Crystal; Symmetry; Method; Result
Na3MgPu2S6; C2/m; r2SCAN; "energy above hull 3 meV/atom; cohesive energy 4.20 eV/atom; density 4.80 g/cm³"
orthorhombic Cs4Cd2PbGe; #38; r2SCAN; "energy above hull 1 meV/atom; cohesive energy 1.69 eV/atom; density 4.79 g/cm³; formation energy with spin-orbit coupling -0.251 eV/atom"
monoclinic Cs2NaCoF6; #12; r2SCAN+U; "energy above hull 0.0 meV/atom; density 4.52 g/cm³"
Cs4PbGe3Br12; Im-3m; r2SCAN+rVV10; "energy above hull 22 meV/atom; cohesive energy 3.09 eV/atom; density 4.54 g/cm³; formation energy with spin-orbit coupling -1.266 eV/atom"
orthorhombic SrLa7; #71; r2SCAN; "energy above hull 34 meV/atom; cohesive energy 3.63 eV/atom; density 5.40 g/cm³"
monoclinic Ba3CaAu2; #12; r2SCAN; "energy above hull 23 meV/atom; cohesive energy 3.07 eV/atom; density 5.46 g/cm³; formation energy with spin-orbit coupling -0.571 eV/atom"
triclinic AgPu(PO4)2; #2; r2SCAN+U; "energy above hull 35 meV/atom; density 5.11 g/cm³"
Ba2SrCaO4; P2/m; r2SCAN; "energy above hull 72 meV/atom; cohesive energy 5.27 eV/atom; density 5.30 g/cm³"